Simulation summary

crystal & space group & system & theory & remark & result & expt. \\
\hline
TlSe-type TlInS2 & I4/mcm & - & PET-MAD-S 1.6 (machine-learned potential) & - & formation energy -0.72 eV/atom & - \\
A15 Nb$_{3}$Ir & - & - & DFT (PBEsol) & - & density of states within about 0.2 eV of the Fermi level 0.658 states/eV per atom & - \\
ZrTiMoN$_{3}$ & #6 & - & DFT (r2SCAN) & - & mean distance from Zr to its 6 nearest neighbours 2.228 Å & - \\
KYO$_{2}$ & #194 & - & r2SCAN+rVV10 & - & net magnetic moment 0.00 μB/atom & - \\
V$_{2}$MnFe & #123 & (110) facet, film 6.0 angstroms in thickness & BLYP & doubtful & work function 3.98 eV & - \\
rock-salt lutetium monoselenide & #225 & - & DFT (r2SCAN) & - & formation energy -1.76 eV/atom & - \\
NaNbS2 & P63/mmc & temperature: 300 & Boltzmann equation in PET-MAD, on a structure that the potential relaxed and DFT didn't & - & mean lattice thermal conductivity at 300 K by the Boltzmann equation in a learned potential 14.56 W/(m K); lattice thermal conductivity in its best direction at 300 K by the Boltzmann equation in a learned potential 19.33 W/(m K); lattice thermal conductivity in its worst direction at 300 K by the Boltzmann equation in a learned potential 5.03 W/(m K); ratio of the best direction's lattice thermal conductivity to the worst's at 300 K by the Boltzmann equation in a learned potential 3.84; mean lattice thermal conductivity with one isotope of each element at 300 K by the Boltzmann equation in a learned potential 14.62 W/(m K); mean width of the phonons, as a share of their frequency, at 300 K by the Boltzmann equation in a learned potential 0.9 % & - \\
sodium pentafluoroantimonate & #1 & - & DFT (r2SCAN) & - & density 3.62 g/cm³ & Na2SbF5 (orthorhombic, P212121): density 3.541 g/cm³ (X-ray) \\
2H-stannic sulfide & - & freestanding sheet, N = 5 layers & r2SCAN+D3(BJ)-ATM & - & cleavage energy 0.24 J/m2 & - \\
BaLa$_{2}$Sb$_{4}$ & #166 & - & DFT (r2SCAN) & - & density 5.85 g/cm³; energy above competing phases 186 meV/atom; cohesive energy 3.94 eV/atom; states at Fermi level 0.23 per eV per atom & - \\
GaVMoO7 & Pm & - & DFT (PBE) & - & formation energy -2.00 eV/atom & - \\
TiSn$_{2}$O$_{4}$ & #14 & - & DFT (r2SCAN) & - & net magnetic moment 0.00 μB/atom & - \\